First-principles data

## PbHf3Si4O16 (space group P-4m2)
r2SCAN+rVV10 results
volume of the unit cell: 261.4 Å³
number of formula units Z: 1
volume per atom: 10.89 Å³

## ReW5C6 (space group P-62m, no. 189)
r2SCAN results
volume of the unit cell: 123.8 Å³
number of formula units Z: 1

## MgZr (space group Pm-3m)
r2SCAN results
volume of the conventional unit cell: 43.60 Å³
number of formula units Z: 1
volume per atom: 21.80 Å³

## NpZnPb2S5 (space group Cmc21, no. 36)
r2SCAN results
unit-cell volume: 873.7 Å³
number of formula units Z: 4
volume per atom: 24.27 Å³